Crystal, Space group, Functional, Remark, Result
Rb3O4F, I4/mmm, WC, doubtful: it includes the strain energy of another functional's geometry, formation energy per atom -1.40 eV/atom
Sc5SbTe5, C2/m, "the bands' velocities (r²SCAN, with PBEsol's spin-orbit correction)", -, ħω_p (r²SCAN) 3.04 eV
Mg11Ni4Ga9, Cmmm, DFT (r2SCAN), -, D(E_F) 0.37 per eV per atom
F9K5Th, Cmc21, hybrid DFT (HSE06), -, calculated direct band gap 8.35 eV